DFT results

crystal & symmetry & functional & mean bond length at the Fe site for 8-fold coordination [Å] \\
\hline
Mn3Fe2Ge3 & Fmmm, orthorhombic & DFT-PBEsol & 2.457 \\